{"compound": "strontium magnesium nickel germanide Sr2MgNi4Ge3", "space_group": "P-4m2, tetragonal", "method": "DFT-r2SCAN", "distance to the convex hull [meV/atom]": 86, "cohesive energy of the solid [eV per atom]": 3.96, "electronic DOS g(E_F) [per eV per atom]": 0.65, "Sommerfeld parameter γ from the bare DOS at E_F [mJ/(mol K²)]": 15.3, "crystal density [g/cc]": 6.12}
{"compound": "V-Zn-Ga compound V12ZnGa3", "space_group": "Pmmm, orthorhombic", "method": "DFT-r2SCAN", "distance to the convex hull [meV/atom]": 49, "cohesive energy of the solid [eV per atom]": 4.30, "electronic DOS g(E_F) [per eV per atom]": 1.02, "Sommerfeld parameter γ from the bare DOS at E_F [mJ/(mol K²)]": 38.4, "crystal density [g/cc]": 6.83}
{"compound": "TaCr3Ga2C2", "space_group": "P3m1", "method": "DFT-r2SCAN", "distance to the convex hull [meV/atom]": 49, "cohesive energy of the solid [eV per atom]": 5.12, "electronic DOS g(E_F) [per eV per atom]": 0.24, "Sommerfeld parameter γ from the bare DOS at E_F [mJ/(mol K²)]": 4.56, "crystal density [g/cc]": 8.28, "formation enthalpy with spin-orbit coupling [eV per atom]": -0.207}
{"compound": "titanium zinc nitride Ti4ZnN2", "space_group": "Cmcm, orthorhombic", "method": "DFT-r2SCAN", "distance to the convex hull [meV/atom]": 16, "cohesive energy of the solid [eV per atom]": 5.54, "electronic DOS g(E_F) [per eV per atom]": 0.34, "Sommerfeld parameter γ from the bare DOS at E_F [mJ/(mol K²)]": 5.67, "crystal density [g/cc]": 5.51}